Calculated properties

Crystal, Space group, Method, Bare conduction-electron plasma energy Ep [eV], Energy of the lowest plasmon mode [eV], Localised surface plasmon Q factor (−ε1/ε2) for 633 nm light, Percentage of solar radiation absorbed by an opaque slab [%], Visible light transmission (VLT) through a 10 nm film [%], Average interband ε₂ between 800 and 2500 nm
SeTe3, Im-3m, r2SCAN+rVV10, 10.43, 5.72, 9.6, 3, 27, 27